First-principles data

Q: What does r2SCAN give for Hf3As2 [Pnma, #62]?
A: The conventional cell volume is 387.4 Å³ and the number of formula units Z is 4.

Task: estimate the rSCAN result for PdMn3C [Pm-3m, #221] (remark: not the ground state).
Answer: unit cell volume 65.19 Å³, number of atoms in the cell 5 and volume per atom 13.04 Å³

Task: estimate the r2SCAN result for NbTa2LaN6 [C2/m, #12].
Answer: cell volume V 298.2 Å³, number of atoms in the cell 20 and volume per atom 14.91 Å³

Q: What does r2SCAN+rVV10 give for NaIrTe2 [R-3m]?
A: The unit-cell volume (hexagonal axes, 12 atoms) is 300.7 Å³ and the volume per atom is 25.06 Å³.

Task: estimate the r2SCAN result for NaSr4SnSe2S2 [P-42m].
Answer: volume of the conventional unit cell 1176 Å³, number of formula units Z 4 and volume per atom 29.39 Å³

Q: What does r2SCAN+U give for WCaF6 [R-3, #148]?
A: The cell volume V (hexagonal axes) is 397.4 Å³ and the number of atoms in the cell is 24.

Q: What does PBEsol give for 1T-PdSe2 [P-3m1]?
A: The unit-cell volume is 57.49 Å³ and the number of formula units Z is 1.

Task: estimate the r2SCAN+D3(BJ) result for ReMoW2S8 [P-6m2, #187].
Answer: cell volume (Z = 1) 215.1 Å³

Q: What does SevenNet-0 (machine-learned potential) give for PbZrBa2O6 [P4/mmm, #123]?
A: The unit cell volume (10 atoms) is 159.3 Å³.

Q: What does HSE06 give for Ga3AlY4O12 [P-1, #2]?
A: The unit cell volume is 214.9 Å³, the number of formula units Z is 1 and the volume per atom is 10.75 Å³.

Task: estimate the MACE-MPA-0+D3(BJ) (machine-learned potential) result for Ta2AlLuN4O2 [Fmm2, #42].
Answer: unit cell volume (40 atoms) 483.6 Å³

Q: What does r2SCAN give for Os2SrSi2 [I4/mmm, #139]?
A: The cell volume (10 atoms) is 182.2 Å³.